DFT results

Task: estimate the DFT-r2SCAN result for tetragonal NiGe₃P₄ (space group I4̄2m, No. 121) (at 300 K).
Answer: lattice thermal conductivity (a) 52 W/(m K), lattice thermal conductivity (b) 52 W/(m K) and lattice thermal conductivity (c) 46 W/(m K)

Q: What does DFT-r2SCAN give for triclinic Ca₂(Se₂O₅)(SeO₃) (space group P1̄, No. 2) (at 300 K)?
A: The lattice thermal conductivity (a) is 1.7 W/(m K), the lattice thermal conductivity (b) is 1.1 W/(m K) and the lattice thermal conductivity (c) is 1.5 W/(m K).

Q: What does DFT-r2SCAN give for Ruddlesden-Popper SrSm₂Al₂O₇ (at 600 K)?
A: The lattice thermal conductivity is 4.0 W/(m K), the isotopically pure lattice thermal conductivity is 4.0 W/(m K), the lattice thermal conductivity in 100 nm grains is 3.4 W/(m K), the lattice thermal diffusivity is 1.2 mm²/s, the isochoric heat capacity is 3.35 MJ/(m³ K) and the heat capacity weighted anharmonic linewidth percent of frequency is 6.1.

Q: What does DFT-r2SCAN give for orthorhombic KGd₂CuS₄ (space group Cmcm, No. 63) (at 600 K)?
A: The lattice thermal conductivity (a) is 2.0 W/(m K), the lattice thermal conductivity (b) is 1.0 W/(m K) and the lattice thermal conductivity (c) is 1.2 W/(m K).

Q: What does DFT-r2SCAN give for triclinic Ca₂P₂O₇·2H₂O (at 300 K)?
A: The lattice thermal conductivity (a) is 2.7 W/(m K), the lattice thermal conductivity (b) is 2.0 W/(m K) and the lattice thermal conductivity (c) is 2.1 W/(m K).

Task: estimate the r2SCAN+U result for orthorhombic PdCr₂O₆ (space group Pnnm, No. 58) (at 600 K).
Answer: lattice thermal conductivity 13 W/(m K), isotopically pure lattice thermal conductivity 13 W/(m K), lattice thermal conductivity in 100 nm grains 8.4 W/(m K), lattice thermal diffusivity 3.4 mm²/s, isochoric heat capacity 3.67 MJ/(m³ K) and heat capacity weighted anharmonic linewidth percent of frequency 1.5

Q: What does DFT-r2SCAN give for PrPO4 (space group P21/c) (at 600 K)?
A: The lattice thermal conductivity is 2.1 W/(m K), the isotopically pure lattice thermal conductivity is 2.1 W/(m K), the lattice thermal conductivity in 100 nm grains is 1.9 W/(m K), the lattice thermal diffusivity is 0.73 mm²/s, the isochoric heat capacity is 2.88 MJ/(m³ K) and the heat capacity weighted anharmonic linewidth percent of frequency is 3.5.

Task: estimate the r2SCAN+U result for BaMn2O4 (space group P21/m) (at 600 K).
Answer: lattice thermal conductivity (a) 5.6 W/(m K), lattice thermal conductivity (b) 1.9 W/(m K) and lattice thermal conductivity (c) 1.9 W/(m K)